Simulation summary

| formula | symmetry | theory | lowest optical phonon at the zone centre (negative if imaginary) [cm⁻¹] |
|---|---|---|---|
| Ga5PAsSb3 | R3m | DFT (r2SCAN) | 37.52 |